Simulation summary

r2SCAN gives La3Au2Ga4 intermetallic (space group C2/m) a resistivity times mean free path along worst axis of 40.3 ×10⁻¹⁶ Ω m². r2SCAN+rVV10 predicts that cesium sodium bismuth chloride (Cs2NaBiCl6) (space group R-3) has a formation energy of -1.94 eV per atom. r2SCAN gives europium nickel silicide (EuNiSi2) (space group Cmcm) a mean Bader basin volume (Eu) of 17.8 Å³, a mean Bader basin volume (Ni) of 14.9 Å³ and a mean Bader basin volume (Si) of 17.9 Å³. r2SCAN gives the (131) surface of Mg2VB5 (space group Cmcm) a surface energy of 2.02 J/m². r2SCAN+U predicts that Ni2LiP3O10 (space group P2_1/m) has a mean spins with what they induce (Ni) of 2 μB. HSE06 gives tantalum niobium tungsten telluride (TaNb2WTe8) (space group Imm2) a calculated band gap of 0.21 eV. r2SCAN+rVV10 gives scandium bismuth telluride (Sc2BiTe) (space group R3m) a net magnetic moment of 0.16 μB per atom. HSE06 gives manganese tantalum fluoride (MnTa2F12) (space group P-1) a calculated band gap of 5.48 eV. r2SCAN gives CaLa3Cu4 intermetallic (space group P4/mmm) an interband ε2 (0.5 eV) of 65, an interband ε2 (0.75 eV) of 37, an interband ε2 (1 eV) of 30, an interband ε2 (1.25 eV) of 21, an interband ε2 (1.5 eV) of 12 and an interband ε2 (2 eV) of 12. r2SCAN gives Pt2AgZn6 intermetallic (space group C2/m) a plasma frequency of 6.72 eV, a rms Fermi velocity of 9.17 ×10⁵ m/s, a resistivity times mean free path of 10.7 ×10⁻¹⁶ Ω m², a lowest plasma frequency of 6.23 eV, a highest plasma frequency of 7.52 eV and a resistivity times mean free path along best axis of 8.97 ×10⁻¹⁶ Ω m². r2SCAN gives thallium beryllium chromium sulfide (TlBeCrS3) (space group Cmcm) a mean electron effective mass of 1.10 electron masses. r2SCAN predicts that chromium tin sulfide (CrSnS2) (space group C2/m) has a formation energy of -0.74 eV per atom.